Calculations on LaPtN [P4_2/mmc, no. 131] with BEEF-vdW yield a density of states within about 0.2 eV of the Fermi energy of 0.487 states/eV per atom.
With r2SCAN+rVV10, we obtain for amorphous Y54Hf34Ti12 oxide (remark: a learned potential made the glass) a density d of 6.53 g/cm3.
With r²SCAN, we obtain for CoRhTiSe4 [Cm] a formation energy from the elements of -0.78 eV per atom.
With r2SCAN+rVV10, we obtain for C7H4Cl2O [P2_1/c, no. 14] an energy above the hull (EAH) of 292 meV/atom, a cohesive energy of the solid of 5.06 eV per atom and a ρ_calc of 1.78 g/cm3.